Simulation summary

RbEr2Cu3S5 (Cmcm) / r2SCAN shifted to the HSE06 gap (remark: 4f levels left out) / theoretical optical absorption onset relative to Eg: 0.34 eV / photon energy at which the direct absorption coefficient reaches 10 μm⁻¹: 3.14 eV / direct-transition absorption coefficient α(589 nm): 0.00 per μm / theoretical maximum power conversion efficiency of a 0.5 μm thick solar cell from direct absorption: 7.5 %
HfPd9Ga2 (P4/mmm) / r2SCAN meta-GGA / c33: 215.3 GPa / c44: 88.15 GPa / νH: 0.353 / longitudinal sound speed in the polycrystalline material: 4.680 km/s / vt (polycrystal): 2.232 km/s / ΘD (elastic): 302.7 K
Sr2Pd3O8 (R-3m), at 300 K / r2SCAN meta-GGA / phonon frequency at which cumulative κ_lat reaches 50% of the total: 71 cm-1 / phonon frequency at which cumulative κ_lat reaches 90% of the total: 230 cm-1
LaRbSe4 (P4/nbm, #125), absolute temperature 300 K / r2SCAN+rVV10 / median phonon MFP for thermal transport: 15 nm / median group speed of heat-conducting phonon modes: 1.9 km/s / thermal-conductivity-weighted median phonon lifetime: 6.8 ps
CuZn(110) on a Ti-terminated Ti3SiC2(0001) substrate / r2SCAN+rVV10 / interfacial cleavage energy: 3.92 J/m² / interfacial work of adhesion (bounded above by 2γ of the metal): 3.23 J/m² / Young's contact angle: 0 degrees / interface spacing: 2.23 Å
I-Cu2WS4 (I-42m), W on S's site, in the growth that favours it most / r2SCAN+rVV10 with HSE06 band edges (remark: further charges may be stable) / defect formation energy E^f for a mid-gap Fermi level: 7.57 eV
K2S3(010)/MnS(100) heterojunction / r2SCAN+rVV10 with HSE06 band edges / Ev(film) - Ev(substrate): -0.790 eV / Ec(film) - Ec(substrate): -1.24 eV
antiperovskite SnCa3O(100) surface (Pm-3m, #221) / r2SCAN meta-GGA (remark: may be polar) / surface formation energy: 1.08 J/m²
LaCuGa5 (P4/mmm) / r2SCAN meta-GGA / theoretical electronic band gap: 0.00 eV
Pt4PdMnAs (P4/mmm, #123) / r2SCAN meta-GGA / bulk elastic modulus: 200 GPa
MgBeSn2As4 (I-4), holes / HSE06 + spin-orbit coupling / thermopower at 600 K for a doping level of 1e+18 cm⁻³: 558 μV K⁻¹ / thermopower at 600 K for a doping level of 1e+19 cm⁻³: 363 μV K⁻¹ / thermopower at 600 K for a doping level of 1e+20 cm⁻³: 189 μV K⁻¹ / thermopower at 600 K for a doping level of 1e+21 cm⁻³: 78 μV K⁻¹
Sr3Pd3Bi4 (I-43d) / r2SCAN+rVV10 / C11: 72.2 GPa / C12: 47.6 GPa / C44: 7.4 GPa